DFT results

DFT (LDA) predicts that zinc-blende copper monochloride in #216 has a unit cell volume of 144.4 Å³ and a number of atoms in the cell of 8.